{"compound": "rhombohedral La8Ge3Se5", "space_group": "R-3m, rhombohedral", "method": "r2SCAN+rVV10", "average volume per atom [Å³/atom]": 29.3}